{"formula": "monoclinic La2Cu(SeO3)4", "sg": "P21/c", "xc": "r²SCAN+U", "closest Se–O contact distance [Å]": 1.68, "closest Cu–O contact distance [Å]": 1.92, "closest La–O contact distance [Å]": 2.49}
{"formula": "monoclinic intermetallic SrRhZn3", "sg": "C2/m", "xc": "r²SCAN", "reflectance at a wavelength of 450 nm [%]": 53, "reflectance at a wavelength of 550 nm [%]": 57, "reflectance at a wavelength of 633 nm [%]": 61, "reflectance at a wavelength of 650 nm [%]": 61}
{"formula": "trigonal K2SnAs2S6", "sg": "P-3", "case": "free holes", "xc": "r²SCAN + SOC", "Seebeck coefficient (1e+18 cm⁻³ doping, 900 K) [uV/K]": 786, "Seebeck coefficient (1e+19 cm⁻³ doping, 900 K) [uV/K]": 596, "Seebeck coefficient (1e+20 cm⁻³ doping, 900 K) [uV/K]": 398, "Seebeck coefficient (1e+21 cm⁻³ doping, 900 K) [uV/K]": 198}
{"formula": "corundum-type Co2O3", "xc": "r²SCAN+U", "V_zz at the Co nucleus [×10²¹ V/m²]": 0.37, "η_Q(Co)": 0.00, "modulus of the cobalt nuclear quadrupole coupling e²Qq/h [MHz]": 3.72, "max. NQR freq. (Co) [MHz]": 0.798, "V_zz at the O nucleus [×10²¹ V/m²]": -5.81, "η_Q(O)": 0.25}
{"formula": "In1.5Sc0.5O3", "sg": "Ia-3", "case": "random solid solution", "xc": "r²SCAN", "V/N [Å³ per atom]": 12.8}
{"formula": "orthorhombic VC10N2H8F3", "sg": "I222", "xc": "HSE", "calculated band-gap energy [eV]": 2.82}
{"formula": "tetragonal InF (indium fluoride)", "sg": "P4/nmm", "xc": "r²SCAN+rVV10", "elastic shear modulus [GPa]": 16.2, "modulus of elasticity [GPa]": 38.2, "negative ratio of transverse to axial strain": 0.18, "mass density [g/cm^3]": 6.03, "modulus of hydrostatic compression [GPa]": 19.1, "universal elastic anisotropy index": 3.5}
{"formula": "SrCu2F8", "sg": "I422", "case": "(001) surface, ending in half a plane of Cu over 4 F, from the bulk band edges", "xc": "r²SCAN", "surface ionization potential [eV]": 9.59}